compound  symmetry  method  result
Nd4Mg7Ge6  C2/m  r2SCAN meta-GGA  convex hull distance ΔE_hull 0.0 meV atom⁻¹; total density of states (TDOS) at EF 0.42 per eV per atom; bare electronic specific heat coefficient γ 16.7 mJ/(mol K²); crystallographic density Dx 5.05 g/cm3
orthorhombic Nb8Pd  Fmmm  r2SCAN meta-GGA  convex hull distance ΔE_hull 48 meV atom⁻¹; cohesive energy (E_coh) 6.22 eV per atom; total density of states (TDOS) at EF 0.92 per eV per atom; bare electronic specific heat coefficient γ 19.53 mJ/(mol K²); crystallographic density Dx 8.90 g/cm3
monoclinic BaMg3Ga  P2_1/m  r2SCAN meta-GGA  convex hull distance ΔE_hull 40 meV atom⁻¹; cohesive energy (E_coh) 2.20 eV per atom; total density of states (TDOS) at EF 0.54 per eV per atom; bare electronic specific heat coefficient γ 6.35 mJ/(mol K²); crystallographic density Dx 3.35 g/cm3
tetragonal FePt12Sn3  P4/mmm  r2SCAN meta-GGA  convex hull distance ΔE_hull 6 meV atom⁻¹; cohesive energy (E_coh) 5.53 eV per atom; total density of states (TDOS) at EF 0.37 per eV per atom; bare electronic specific heat coefficient γ 14.1 mJ/(mol K²); crystallographic density Dx 17.97 g/cm3; formation energy per atom including spin-orbit coupling -0.328 eV per atom